DFT results

Within isotropic Eliashberg theory in r2SCAN, Al3B8 (#69) (spin-orbit: if heavy) is found to have an isotropic Eliashberg T_c (r2SCAN, SOC-corrected where applicable) of 3.1 K.